Simulation summary

Ba2HfZrO6 (Fm-3m, No. 225), temp. 600 K by r²SCAN -> frequency at which the normalised accumulated lattice thermal conductivity reaches 50% 125 cm⁻¹, frequency at which the normalised accumulated lattice thermal conductivity reaches 90% 310 cm⁻¹
CuTiO3 (P-1, No. 2), temp. 300 K by r²SCAN -> frequency at which the normalised accumulated lattice thermal conductivity reaches 50% 70 cm⁻¹, frequency at which the normalised accumulated lattice thermal conductivity reaches 90% 220 cm⁻¹
Ba3ZnB5O10(PO4) (Pmn21), at 600 K by r²SCAN -> frequency at which the normalised accumulated lattice thermal conductivity reaches 50% 50 cm⁻¹, frequency at which the normalised accumulated lattice thermal conductivity reaches 90% 615 cm⁻¹
LiH2C5O4 (P-1, No. 2), temp. 300 K by r²SCAN -> frequency at which the normalised accumulated lattice thermal conductivity reaches 50% 51 cm⁻¹
BiO2 (C2/c, No. 15), temp. 300 K by r²SCAN -> frequency at which the normalised accumulated lattice thermal conductivity reaches 50% 47 cm⁻¹, frequency at which the normalised accumulated lattice thermal conductivity reaches 90% 163 cm⁻¹
KMoO2(AsO4) (Pnma, No. 62), temp. 300 K by r²SCAN -> frequency at which the normalised accumulated lattice thermal conductivity reaches 50% 77 cm⁻¹, frequency at which the normalised accumulated lattice thermal conductivity reaches 90% 313 cm⁻¹
MnSnTeO6 (P321, No. 150), temp. 600 K by r2SCAN+U -> frequency at which the normalised accumulated lattice thermal conductivity reaches 50% 57 cm⁻¹, frequency at which the normalised accumulated lattice thermal conductivity reaches 90% 120 cm⁻¹
BaDy2PdO5 (P4/mbm, No. 127), temp. 600 K by r²SCAN -> frequency at which the normalised accumulated lattice thermal conductivity reaches 50% 63 cm⁻¹, frequency at which the normalised accumulated lattice thermal conductivity reaches 90% 379 cm⁻¹
B4C (Cm), at 600 K by r²SCAN -> frequency at which the normalised accumulated lattice thermal conductivity reaches 50% 186 cm⁻¹, frequency at which the normalised accumulated lattice thermal conductivity reaches 90% 387 cm⁻¹
AuAlSe2 (P42/m, No. 84), temp. 300 K by r2SCAN+rVV10 -> frequency at which the normalised accumulated lattice thermal conductivity reaches 50% 31 cm⁻¹, frequency at which the normalised accumulated lattice thermal conductivity reaches 90% 148 cm⁻¹
Pb2NdAl3O8 (Pn-3m), at 300 K by r²SCAN -> frequency at which the normalised accumulated lattice thermal conductivity reaches 50% 64 cm⁻¹, frequency at which the normalised accumulated lattice thermal conductivity reaches 90% 489 cm⁻¹
scheelite-type SrMoO4 (I41/a), at 600 K by r²SCAN -> frequency at which the normalised accumulated lattice thermal conductivity reaches 50% 65 cm⁻¹, frequency at which the normalised accumulated lattice thermal conductivity reaches 90% 295 cm⁻¹
IrSbS (Pca21, No. 29), temp. 300 K by r²SCAN -> frequency at which the normalised accumulated lattice thermal conductivity reaches 50% 70 cm⁻¹, frequency at which the normalised accumulated lattice thermal conductivity reaches 90% 114 cm⁻¹
SrAu2Te2 (P-3m1), at 300 K by r2SCAN+rVV10 -> frequency at which the normalised accumulated lattice thermal conductivity reaches 50% 27 cm⁻¹, frequency at which the normalised accumulated lattice thermal conductivity reaches 90% 137 cm⁻¹
CaTi2SnO6 (Amm2, No. 38), temp. 300 K by r²SCAN -> frequency at which the normalised accumulated lattice thermal conductivity reaches 50% 69 cm⁻¹, frequency at which the normalised accumulated lattice thermal conductivity reaches 90% 355 cm⁻¹
Rb2In2As2O (C2/m, No. 12), temp. 300 K by r2SCAN+rVV10 -> frequency at which the normalised accumulated lattice thermal conductivity reaches 50% 40 cm⁻¹, frequency at which the normalised accumulated lattice thermal conductivity reaches 90% 103 cm⁻¹
rhodochrosite (MnCO3), temp. 300 K by r2SCAN+U -> frequency at which the normalised accumulated lattice thermal conductivity reaches 50% 94 cm⁻¹, frequency at which the normalised accumulated lattice thermal conductivity reaches 90% 209 cm⁻¹
wurtzite BAs (P63mc, No. 186), temp. 300 K by r²SCAN -> frequency at which the normalised accumulated lattice thermal conductivity reaches 50% 185 cm⁻¹, frequency at which the normalised accumulated lattice thermal conductivity reaches 90% 245 cm⁻¹
CaZnOS (Pnma, No. 62), temp. 300 K by r²SCAN -> frequency at which the normalised accumulated lattice thermal conductivity reaches 50% 52 cm⁻¹, frequency at which the normalised accumulated lattice thermal conductivity reaches 90% 154 cm⁻¹
MgCrV(PO4)2F2 (P-1, No. 2), temp. 600 K by r2SCAN+U -> frequency at which the normalised accumulated lattice thermal conductivity reaches 50% 107 cm⁻¹, frequency at which the normalised accumulated lattice thermal conductivity reaches 90% 350 cm⁻¹
AgAlSnSe4 (I-4, No. 82), temp. 600 K by r2SCAN+rVV10 -> frequency at which the normalised accumulated lattice thermal conductivity reaches 50% 23 cm⁻¹, frequency at which the normalised accumulated lattice thermal conductivity reaches 90% 63 cm⁻¹
Mo6Co7 (R-3m), at 600 K by r²SCAN -> frequency at which the normalised accumulated lattice thermal conductivity reaches 50% 87 cm⁻¹, frequency at which the normalised accumulated lattice thermal conductivity reaches 90% 204 cm⁻¹
Ba2CoTeO6 (Fm-3m, No. 225), temp. 600 K by r2SCAN+U -> frequency at which the normalised accumulated lattice thermal conductivity reaches 50% 72 cm⁻¹, frequency at which the normalised accumulated lattice thermal conductivity reaches 90% 293 cm⁻¹
Ca2NbO3N (Cmc21), at 600 K by r²SCAN -> frequency at which the normalised accumulated lattice thermal conductivity reaches 50% 71 cm⁻¹, frequency at which the normalised accumulated lattice thermal conductivity reaches 90% 316 cm⁻¹
BaVO2(AsO4) (P21/c, No. 14), temp. 300 K by r²SCAN -> frequency at which the normalised accumulated lattice thermal conductivity reaches 50% 41 cm⁻¹, frequency at which the normalised accumulated lattice thermal conductivity reaches 90% 152 cm⁻¹
K3ZrIr2O9 (P63/mmc, No. 194), temp. 600 K by r²SCAN -> frequency at which the normalised accumulated lattice thermal conductivity reaches 50% 65 cm⁻¹, frequency at which the normalised accumulated lattice thermal conductivity reaches 90% 180 cm⁻¹
Ba2VN3 (Cmce, No. 64), temp. 300 K by r²SCAN -> frequency at which the normalised accumulated lattice thermal conductivity reaches 50% 55 cm⁻¹, frequency at which the normalised accumulated lattice thermal conductivity reaches 90% 391 cm⁻¹
BaSrHfZrO6 (P21, No. 4), temp. 300 K by r²SCAN -> frequency at which the normalised accumulated lattice thermal conductivity reaches 50% 121 cm⁻¹, frequency at which the normalised accumulated lattice thermal conductivity reaches 90% 345 cm⁻¹
K2NaAlO3 (Cmme, No. 67), temp. 300 K by r²SCAN -> frequency at which the normalised accumulated lattice thermal conductivity reaches 50% 71 cm⁻¹, frequency at which the normalised accumulated lattice thermal conductivity reaches 90% 319 cm⁻¹
MnZr2TaO8 (C2/m, No. 12), temp. 600 K by r2SCAN+U -> frequency at which the normalised accumulated lattice thermal conductivity reaches 50% 79 cm⁻¹, frequency at which the normalised accumulated lattice thermal conductivity reaches 90% 284 cm⁻¹
SrFe2OS2 (Pmmn, No. 59), temp. 300 K by r²SCAN -> frequency at which the normalised accumulated lattice thermal conductivity reaches 50% 53 cm⁻¹, frequency at which the normalised accumulated lattice thermal conductivity reaches 90% 120 cm⁻¹
benitoite-type TlGe3TaO9, temp. 300 K by r²SCAN -> frequency at which the normalised accumulated lattice thermal conductivity reaches 50% 118 cm⁻¹, frequency at which the normalised accumulated lattice thermal conductivity reaches 90% 307 cm⁻¹